{"compound": "FeNi2Zn", "space_group": "P4/mmm", "method": "r2SCAN", "volume of the conventional unit cell (Z = 1) [Å³]": 45.68}
{"compound": "Y2SnN", "space_group": "R-3m", "method": "LDA", "unit-cell volume (hexagonal axes, Z = 3) [Å³]": 236.2, "volume per atom [Å³]": 19.68}
{"compound": "Sr2YbSi3O9", "space_group": "C2/c", "method": "r2SCAN", "unit cell volume [Å³]": 865.2, "number of formula units Z": 4, "volume per atom [Å³]": 14.42}
{"compound": "WCd12", "space_group": "Im-3", "method": "r2SCAN", "volume of the unit cell [Å³]": 561.0, "number of atoms in the cell": 26, "volume per atom [Å³]": 21.58}
{"compound": "Sr4HfZrO8", "space_group": "Cmmm", "method": "r2SCAN", "unit-cell volume [Å³]": 429.8, "number of atoms in the cell": 28}
{"compound": "CoPdAu2In", "space_group": "P3m1", "method": "HISS", "cell volume (5 atoms) [Å³]": 92.23, "volume per atom [Å³]": 18.45}
{"compound": "Nb5Ga3", "space_group": "I4/mcm", "method": "PBEsol", "unit cell volume (32 atoms) [Å³]": 526.4}
{"compound": "InAl2N3", "space_group": "P-3m1", "method": "WC", "unit-cell volume [Å³]": 58.48, "number of formula units Z": 1, "volume per atom [Å³]": 9.746}
{"compound": "Tl2O", "space_group": "P-3m1", "method": "rev-vdW-DF2", "unit cell volume [Å³]": 70.70, "number of formula units Z": 1}
{"compound": "Sr2LaMn2FeO9", "space_group": "P-3c1", "method": "r²SCAN+U", "volume of the conventional unit cell (Z = 2) [Å³]": 342.0, "volume per atom [Å³]": 11.40}
{"compound": "Gd2Co15Ni2", "space_group": "R-3m", "method": "PBE+U", "volume of the conventional unit cell (hexagonal axes) [Å³]": 727.3, "number of atoms in the cell": 57}
{"compound": "In2Al3P2As3", "space_group": "R3m", "method": "rSCAN", "unit-cell volume (hexagonal axes) [Å³]": 718.4, "number of atoms in the cell": 30}
{"compound": "WSSe", "space_group": "P-6m2", "method": "r²SCAN+D3(BJ)", "unit-cell volume (Z = 2) [Å³]": 115.2}
{"compound": "Ba2HgTeO6", "space_group": "Fm-3m", "method": "r2SCAN", "unit-cell volume [Å³]": 606.4, "number of atoms in the cell": 40}
{"compound": "LuIrPtSi2", "space_group": "P4/nmm", "method": "r2SCAN", "unit cell volume (10 atoms) [Å³]": 164.1}
{"compound": "Al3BAs2P2", "space_group": "Cm", "method": "rev-vdW-DF2", "unit cell volume [Å³]": 312.4, "number of atoms in the cell": 16}
{"compound": "LuGaSn2", "space_group": "P4/nmm", "method": "r2SCAN", "volume of the unit cell (8 atoms) [Å³]": 182.6}
{"compound": "HfTiSi2O8", "space_group": "C222", "method": "r2SCAN", "unit-cell volume [Å³]": 254.8, "number of formula units Z": 2}
{"compound": "SnGe3Se4", "space_group": "Pm", "method": "rev-vdW-DF2", "conventional cell volume [Å³]": 196.2, "number of formula units Z": 1}
{"compound": "CsSeCN", "space_group": "R3m", "method": "r²SCAN+rVV10", "unit cell volume (hexagonal axes, 12 atoms) [Å³]": 426.5}
{"compound": "Hf", "space_group": "I-43d", "method": "PBEsol", "conventional cell volume [Å³]": 344.5, "number of atoms in the cell": 16}
{"compound": "Zn2Ge", "space_group": "Fm-3m", "method": "HSE06", "unit cell volume (Z = 4) [Å³]": 218.5, "volume per atom [Å³]": 18.21}
{"compound": "Ta2MnB2", "space_group": "P4/mbm", "method": "r2SCAN", "volume of the unit cell [Å³]": 111.9, "number of atoms in the cell": 10, "volume per atom [Å³]": 11.19}
{"compound": "Sr8Sb4OF2", "space_group": "I4/mmm", "method": "r²SCAN+rVV10", "unit cell volume (Z = 2) [Å³]": 861.0}
{"compound": "Be2Cd3Te5", "space_group": "I-4m2", "method": "PET-OMat-S (machine-learned potential)", "unit cell volume (Z = 2) [Å³]": 607.2}
{"compound": "La3Y2LuO9", "space_group": "P3m1", "method": "CHGNet 0.3.0 (machine-learned potential)", "volume of the unit cell (15 atoms) [Å³]": 225.9}
{"compound": "TeS", "space_group": "P1", "method": "r2SCAN", "remark": "doubtful: it relaxed to a cell whose proportions differ from the given one's by over 8%", "cell volume V [Å³]": 182.2, "number of atoms in the cell": 6}
{"compound": "Ca2SnTe3", "space_group": "C2/m", "method": "r2SCAN", "unit cell volume (Z = 2) [Å³]": 392.8}
{"compound": "Ba2ZrTiO6", "space_group": "Pmm2", "method": "rigid-ion Morse (force field)", "unit cell volume [Å³]": 137.7, "number of atoms in the cell": 10}
{"compound": "LaNbN2", "space_group": "Pnma", "method": "r2SCAN", "unit cell volume (Z = 4) [Å³]": 226.1, "volume per atom [Å³]": 14.13}
{"compound": "MnFe4Co5", "space_group": "P4/m", "method": "r2SCAN", "conventional cell volume (10 atoms) [Å³]": 114.7}
{"compound": "Cd2VAsO7", "space_group": "C2/m", "method": "LDA", "conventional cell volume (Z = 4) [Å³]": 592.3}